Calculated properties

compound & symmetry & case & method & remark & calculated band gap E_g [eV] & experiment \\
\hline
Rb3Np2PuSe6 & C2/m, no. 12 & - & HSE06 & - & 1.7 & - \\
Ba3(AsO4)2 & R-3m, no. 166 & - & r²SCAN & - & 5.2 & - \\
InGaAl8As4P6 & Pm, no. 6 & (001) plane strained biaxially by -1.5% & evGW@r2SCAN & - & 2.0 & - \\
C24H16Br4Cu2FeN8 & P-1 & - & HSE06 & - & 3.1 & - \\
Cu2ZnSiSeS3 & Cm & - & HSE06 & - & 2.3 & - \\
Fr2RbAmCl6 & Fm-3m, no. 225 & - & HSE06 & - & 3.1 & - \\
Na2ZnSnSeTe3 & Cm, no. 8 & - & optB88-vdW & doubtful: the gap is so narrow that the bands may be crossed or inverted & 0.1 & - \\
Ga2V2O7 & C2/m & (110) surface, 9.7 Å film & HSE06 & - & 0.9 & - \\
C18H16O2 & P2_1/c, no. 14 & - & HSE06 & - & 3.6 & - \\
NaH2PO4·H2O & Pna2_1, no. 33 & - & HSE06 & - & 7.2 & - \\
Na2S2O7 & P-1 & - & HSE06 & - & 7.4 & - \\
YPb2 & Cmcm, no. 63 & - & HSE06 & - & 0.0 & - \\
CaHgTi2O6 & Cmcm, no. 63 & - & r2SCANh & - & 3.3 & - \\
Mo3WO12 & P1 & - & AM05+U & - & 2.0 & - \\
Sc2Se(100) slab & Pnma, no. 62 & slab thickness = 14.4 Å & HSE06 & - & 0.0 & - \\
B2 TiRu & Pm-3m & -4.5% uniaxial strain along [111], other dimensions held & r2SCAN+SOC & - & 0.0 & unstrained TiRu (B2, Pm-3m): band gap 0 eV (a metal, no gap) \\